Calculated properties

Within r²SCAN, MgNi3Sn2 (P6/mmm) is found to have a wavelength (dip in reflectance) of 390 nm and a reflectance (dip in reflectance) of 34 %.
Within r²SCAN, hexagonal CrTaSi (P$\bar{6}$2m) is found to have a wavelength (dip in reflectance) of 580 nm and a reflectance (dip in reflectance) of 55 %.
Within r²SCAN, orthorhombic AlRuZr (Pnma) is found to have a wavelength (dip in reflectance) of 610 nm and a reflectance (dip in reflectance) of 55 %.
orthorhombic RuTa (Pmma) was studied in r²SCAN, where its wavelength (dip in reflectance) equals 540 nm and its reflectance (dip in reflectance) equals 53 %.
Within r²SCAN, SrAu2Zn2 (I4/mmm) is found to have a wavelength (dip in reflectance) of 570 nm and a reflectance (dip in reflectance) of 68 %.
hexagonal Yb (P6$_3$/mmc) was studied in r²SCAN, where its wavelength (dip in reflectance) equals 690 nm and its reflectance (dip in reflectance) equals 55 %.
tetragonal Ru$_2$MnScC (P4/mmm) was studied in r²SCAN, where its wavelength (dip in reflectance) equals 440 nm and its reflectance (dip in reflectance) equals 48 %.
Within r²SCAN, RuB (P-6m2) is found to have a wavelength (dip in reflectance) of 410 nm and a reflectance (dip in reflectance) of 40 %.
Within r²SCAN, rhombohedral InIr$_4$Sc$_3$ (R$\bar{3}$m) is found to have a wavelength (dip in reflectance) of 400 nm and a reflectance (dip in reflectance) of 34 %.
Within r²SCAN, Ca3Ni2P3 (Cmcm) is found to have a wavelength (dip in reflectance) of 520 nm and a reflectance (dip in reflectance) of 37 %.
Within r²SCAN, Ba3Cu4P4 (P-3m1) is found to have a wavelength (dip in reflectance) of 530 nm and a reflectance (dip in reflectance) of 27 %.
Within r²SCAN, BaMgPt2In (I-4m2) is found to have a wavelength (dip in reflectance) of 520 nm and a reflectance (dip in reflectance) of 40 %.
Within r²SCAN, Cs2BaOs3O12 (R-3m) is found to have a wavelength (dip in reflectance) of 660 nm and a reflectance (dip in reflectance) of 12 %.
tetragonal Cr$_2$Mo$_3$V$_7$ (I4/mmm) was studied in r²SCAN, where its wavelength (dip in reflectance) equals 420 nm and its reflectance (dip in reflectance) equals 56 %.
ScHfTi (Cmcm) was studied in r²SCAN, where its wavelength (dip in reflectance) equals 700 nm and its reflectance (dip in reflectance) equals 52 %.
Within r²SCAN, tetragonal Mg$_5$Ca$_2$As$_3$N$_2$ (I4/mmm) is found to have a wavelength (dip in reflectance) of 740 nm and a reflectance (dip in reflectance) of 10 %.
Ba3Ag2 (I4/mmm) was studied in r2SCAN+rVV10, where its wavelength (dip in reflectance) equals 530 nm and its reflectance (dip in reflectance) equals 30 %.
Within r²SCAN, hexagonal Ti$_4$GeC$_2$Sb (P$\bar{6}$m2) is found to have a wavelength (dip in reflectance) of 430 nm and a reflectance (dip in reflectance) of 39 %.
Within r²SCAN, tetragonal Pt$_3$YSb (I4mm) is found to have a wavelength (dip in reflectance) of 570 nm and a reflectance (dip in reflectance) of 48 %.
Within r²SCAN, orthorhombic IrScY (Pnma) is found to have a wavelength (dip in reflectance) of 530 nm and a reflectance (dip in reflectance) of 43 %.
Sr4ZnGa3 (Imm2) was studied in r²SCAN, where its wavelength (dip in reflectance) equals 480 nm and its reflectance (dip in reflectance) equals 43 %.
Within r²SCAN, orthorhombic Cu$_4$ZrY$_2$Si$_4$ (Immm) is found to have a wavelength (dip in reflectance) of 720 nm and a reflectance (dip in reflectance) of 46 %.
Within r²SCAN, triclinic Zn$_9$CuNi$_2$ (P$\bar{1}$) is found to have a wavelength (dip in reflectance) of 660 nm and a reflectance (dip in reflectance) of 54 %.
Within r²SCAN, orthorhombic Y$_5$Ge$_6$ (Cmmm) is found to have a wavelength (dip in reflectance) of 500 nm and a reflectance (dip in reflectance) of 44 %.